Simulation summary

1. Pt<sub>5</sub>PbP (#123): r2SCAN meta-GGA cell volume V (Z = 1) 115.2 Å³
2. Sn2SbAsTe2 (P3m1): r²SCAN+rVV10 cell volume V (Z = 1) 178.4 Å³, volume per atom 29.73 Å³
3. Hg3ZnTe4 (Amm2): Stillinger-Weber (force field) cell volume V 516.6 Å³, number of atoms in the cell 16
4. Ba<sub>2</sub>UAu<sub>2</sub>S<sub>5</sub> (#12): PET-OMat-S+D3(BJ) (machine-learned potential) cell volume V (Z = 2) 489.9 Å³
5. α-cristobalite silicon dioxide: PET-OMAD-S (machine-learned potential) cell volume V 178.2 Å³, number of atoms in the cell 12
6. InAl<sub>5</sub>SbAs<sub>5</sub> (#6): DFT-LDA cell volume V (12 atoms) 288.9 Å³
7. Bi<sub>2</sub>Ni<sub>2</sub>Al<sub>2</sub>O<sub>9</sub> (#55): PBE+U cell volume V 382.2 Å³, number of formula units Z 2
8. Cd<sub>2</sub>Pd<sub>3</sub>Si (#166): HSE06 hybrid DFT cell volume V (hexagonal axes, Z = 3) 296.8 Å³
9. B2 cesium iodide: PBEsol+D3(BJ) cell volume V (Z = 1) 85.20 Å³
10. TaVSn (#74): DFT (PBEsol) cell volume V (12 atoms) 204.9 Å³, volume per atom 17.08 Å³
11. YScHfSe<sub>5</sub> (#5): r²SCAN+rVV10 cell volume V (Z = 4) 840.6 Å³
12. BaPdTlBi (#63): r²SCAN+rVV10 cell volume V (Z = 4) 481.6 Å³, volume per atom 30.10 Å³
13. TlFeTe2 (C2/m): r²SCAN+rVV10 cell volume V (16 atoms) 491.8 Å³, volume per atom 30.74 Å³
14. La<sub>6</sub>In<sub>5</sub>Ge (#65): r2SCAN meta-GGA cell volume V 718.1 Å³, number of formula units Z 2
15. HfOsB (#62): DFT (PBE) cell volume V 161.6 Å³, number of formula units Z 4
16. TiIr<sub>3</sub>Al<sub>8</sub> (#65): DFT (PBEsol) cell volume V (24 atoms) 420.0 Å³
17. LaCuSn<sub>2</sub> (#63): r2SCAN meta-GGA cell volume V 391.4 Å³, number of formula units Z 4
18. ScAlN2 (Pna21): HSEsol cell volume V 188.5 Å³, number of formula units Z 4
19. Pb4Sn4Se2Te3S3 (C2/m): HSE06 hybrid DFT cell volume V 934.5 Å³, number of formula units Z 2
20. CuAl2AsSe2 (I-4m2): r2SCAN meta-GGA cell volume V (12 atoms) 264.4 Å³
21. arsenic selenide (#12): r²SCAN+D4 cell volume V (Z = 4) 487.8 Å³
22. PtHgSi (#216): DFT (PBEsol) cell volume V (Z = 4) 230.1 Å³, volume per atom 19.18 Å³
23. V<sub>2</sub>CN (#187): r2SCAN meta-GGA cell volume V (Z = 1) 40.73 Å³
24. NiPtF<sub>6</sub> (#148): r2SCAN meta-GGA cell volume V (hexagonal axes, Z = 3) 285.3 Å³
25. Ga<sub>4</sub>P<sub>3</sub>As (#156): DFT (PBEsol) cell volume V 165.5 Å³, number of formula units Z 1, volume per atom 20.69 Å³
26. Lu<sub>3</sub>GaO<sub>6</sub> (#36): DFT-LDA cell volume V 478.8 Å³, number of formula units Z 4
27. Na<sub>2</sub>CdGeSe<sub>3</sub>Te (#8): SOGGA cell volume V (16 atoms) 436.1 Å³
28. Sc2Ni2S7 (Fd-3m): PET-OMAD-S (machine-learned potential) cell volume V (88 atoms) 1487 Å³, volume per atom 16.90 Å³
29. CeCoO<sub>4</sub> (#88): r²SCAN+U cell volume V (Z = 4) 293.5 Å³
30. LaRu2Sb2 (I4/mmm): MACE-MPA-0 (machine-learned potential) cell volume V (Z = 2) 218.9 Å³
31. C<sub>13</sub>H<sub>16</sub>O<sub>4</sub> (#2): r²SCAN+rVV10 cell volume V (66 atoms) 563.0 Å³, volume per atom 8.530 Å³
32. Lu2AsTe (P-6m2): DFT (PBEsol) cell volume V 390.8 Å³, number of formula units Z 4, volume per atom 24.43 Å³